DFT results

We ran r2SCAN+rVV10 with HSE06 band edges on Fm-3m Pt(100) on P-3m1 Sm2O2S(01-11) (remark: this method failed a lab check: a barrier's change between two metals on one substrate; 4f levels left out) and found that its E_c − E_F at the interface is 2.00 eV and its E_F − E_v at the interface is 1.93 eV.
We ran r2SCAN with hybrid band edges on the TiN0.36O1.45–1L-WS2 interface (remark: a learned potential made the glass; this method failed its lab check) and found that its conduction band offset (CBO, the insulator minus the semiconductor) is -0.058 eV and its valence band offset (VBO, barrier for holes from the semiconductor into the insulator) is 1.405 eV.
We ran r2SCAN+rVV10 with HSE06 band edges on Fm-3m NiSi2(110) on P-1 In4Sn3O12(001), fit 2 (remark: this method failed a lab check: a barrier's change between two metals on one substrate) and found that its E_c − E_F at the interface is -0.338 eV and its E_F − E_v at the interface is 3.12 eV.
When VPt on top of germanium(001) is calculated with r2SCAN with HSE06 band edges (remark: this method failed its lab check), the E_c − E_F at the interface is 0.63 eV and the E_F − E_v at the interface is 0.02 eV.
We ran r2SCAN+rVV10 with HSE06 band edges on Fm-3m Th(111) on Ia-3 Gd2O3(110) (remark: this method failed a lab check: a barrier's change between two metals on one substrate; 4f levels left out) and found that its E_c − E_F at the interface is 0.86 eV and its E_F − E_v at the interface is 4.54 eV.
We ran r2SCAN+rVV10 with HSE06 band edges on scandium disilicate (110) (C2/m) contacted by cobalt(10-10) (P63/mmc) (remark: this method failed a lab check: a barrier's change between two metals on one substrate) and found that its E_c − E_F at the interface is 1.77 eV and its E_F − E_v at the interface is 4.61 eV.
When Ni2Ga3 on GaAs(001) is calculated with r2SCAN with HSE06 band edges (remark: this method failed its lab check), the E_c − E_F at the interface is 0.65 eV and the E_F − E_v at the interface is 0.57 eV.
We ran r2SCAN+rVV10 with HSE06 band edges on gallium nitride (0001)A (P63mc) contacted by thulium(0001) (P63/mmc), lattice match 3 (remark: this method failed a lab check: a barrier's change between two metals on one substrate; 4f levels left out) and found that its E_c − E_F at the interface is 1.24 eV and its E_F − E_v at the interface is 1.95 eV.
We ran r2SCAN with HSE06 band edges on ZrPd3 on Ga2AsP(110) (remark: this method failed its lab check) and found that its E_c − E_F at the interface is 1.05 eV and its E_F − E_v at the interface is 0.76 eV.
When lead fluoride (111) (fluorite type) with a zinc(0001) overlayer is calculated with r2SCAN+rVV10 with HSE06 band edges, the E_c − E_F at the interface is 2.11 eV.
When aluminum fluoride (10−10) (rhombohedral trifluoride type) with a titanium aluminide (101) overlayer is calculated with r2SCAN+rVV10 with HSE06 band edges, the E_c − E_F at the interface is 2.95 eV.
We ran r2SCAN with HSE06 band edges on Zr2Ni on CdTe(001) (remark: this method failed its lab check) and found that its E_c − E_F at the interface is 0.26 eV and its E_F − E_v at the interface is 0.98 eV.
We ran r2SCAN with HSE06 band edges on Ta2Ni on Cd2SeTe(110) (remark: this method failed its lab check) and found that its E_c − E_F at the interface is -0.31 eV and its E_F − E_v at the interface is 1.41 eV.
When titanium dioxide (101) (I41/amd) contacted by magnesium(10-10) (P63/mmc) is calculated with r2SCAN+rVV10 with HSE06 band edges (remark: this method failed a lab check: a barrier's change between two metals on one substrate), the E_c − E_F at the interface is 0.03 eV and the E_F − E_v at the interface is 3.57 eV.
When yttrium orthovanadate (110) (zircon type) with a palladium(001) overlayer is calculated with r2SCAN+rVV10 with HSE06 band edges, the E_c − E_F at the interface is 0.73 eV.
When hafnium digermanide on top of SiGe(110) is calculated with r2SCAN with HSE06 band edges, the E_c − E_F at the interface is 0.77 eV and the E_F − E_v at the interface is 0.26 eV.
We ran r2SCAN with HSE06 band edges on TiGa3 on top of O-terminated diamond(110) (remark: this method failed its lab check) and found that its E_c − E_F at the interface is 3.17 eV and its E_F − E_v at the interface is 2.13 eV.
When RhGa on top of c-BN(001) is calculated with r2SCAN with HSE06 band edges (remark: this method failed its lab check), the E_c − E_F at the interface is 2.99 eV and the E_F − E_v at the interface is 2.79 eV.
When molybdenum ditelluride (0001) (P63/mmc) contacted by nickel monoaluminide (111) (Pm-3m) is calculated with r2SCAN+rVV10 with HSE06 band edges (remark: this method failed a lab check: a barrier's change between two metals on one substrate), the E_c − E_F at the interface is 0.38 eV and the E_F − E_v at the interface is 0.83 eV.
We ran r2SCAN+rVV10 with HSE06 band edges on indium tantalate (010) (wolframite type) with a titanium(0001) overlayer and found that its E_c − E_F at the interface is 1.25 eV.
When calcium pyrovanadate (001) (P-1) contacted by discandium carbide (0001) (P-3m1) is calculated with r2SCAN+rVV10 with HSE06 band edges (remark: this method failed a lab check: a barrier's change between two metals on one substrate), the E_c − E_F at the interface is 0.627 eV and the E_F − E_v at the interface is 3.88 eV.
We ran r2SCAN with hybrid band edges on amorphous Hf0.9Ca0.1O1.9 on Si (remark: a learned potential made the glass; this method failed its lab check) and found that its conduction band offset (CBO, the insulator minus the semiconductor) is 1.616 eV and its valence band offset (VBO, barrier for holes from the semiconductor into the insulator) is 3.502 eV.
When niobium iron antimonide (110) (F-43m) contacted by tantalum diboride (10-11) (P6/mmm) is calculated with r2SCAN+rVV10 with HSE06 band edges (remark: this method failed a lab check: a barrier's change between two metals on one substrate), the E_c − E_F at the interface is 0.365 eV and the E_F − E_v at the interface is 0.891 eV.
We ran r2SCAN+rVV10 with HSE06 band edges on Fm-3m VN(100) on F-43m SiC(100) (remark: this method failed a lab check: a barrier's change between two metals on one substrate) and found that its E_c − E_F at the interface is 0.63 eV and its E_F − E_v at the interface is 1.60 eV.
We ran r2SCAN with hybrid band edges on the Ge0.6Al0.4O1.1N0.47–4H-SiC interface (remark: a learned potential made the glass; this method failed a lab check: barrier for electrons) and found that its conduction band offset (CBO, the insulator minus the semiconductor) is -0.175 eV.
We ran HSE06 on H as an interstitial at the interface of TiN(001) on InP(001) (1.43×10¹⁴ per cm²) (remark: the Fermi level reaches a band edge; an idealized interface; the same calculation in r2SCAN failed its lab check on Si and Ge) and found that its Schottky barrier height for electrons, φ_Bn is 0.38 eV and its p-type Schottky barrier height is 0.97 eV.
We ran r2SCAN+rVV10 with HSE06 band edges on zinc selenide (110) (F-43m) contacted by Sr3SnO(110) (Pm-3m) (remark: this method failed a lab check: a barrier's change between two metals on one substrate) and found that its E_c − E_F at the interface is 0.35 eV and its E_F − E_v at the interface is 1.99 eV.
When 1L-SnO in contact with molybdenum(100) is calculated with r2SCAN+rVV10 with HSE06 band edges (remark: the sheet didn't stay whole; this method failed a lab check: a barrier's change between two contacts, against spectra), the E_c − E_F at the interface is 2.076 eV and the E_F − E_v at the interface is 1.913 eV.
When Be on diamond(001) is calculated with r2SCAN with HSE06 band edges (remark: this method failed its lab check), the E_c − E_F at the interface is 4.40 eV and the E_F − E_v at the interface is 0.89 eV.
When aluminum arsenide (110) (F-43m) contacted by Co2FeAl(110) (Fm-3m) is calculated with r2SCAN+rVV10 with HSE06 band edges (remark: this method failed a lab check: a barrier's change between two metals on one substrate), the E_c − E_F at the interface is 0.76 eV and the E_F − E_v at the interface is 1.22 eV.
When platinum dioxide (110) (Pnnm) contacted by PdCoO2(01-15) (R-3m) is calculated with r2SCAN+rVV10 with HSE06 band edges (remark: this method failed a lab check: a barrier's change between two metals on one substrate), the E_c − E_F at the interface is 0.929 eV and the E_F − E_v at the interface is 1.18 eV.
We ran r2SCAN+rVV10 with HSE06 band edges on P63/mmc Sr(10-11) on I4/m Ba2CaWO6(001) (remark: this method failed a lab check: a barrier's change between two metals on one substrate) and found that its E_c − E_F at the interface is 0.0445 eV and its E_F − E_v at the interface is 4.20 eV.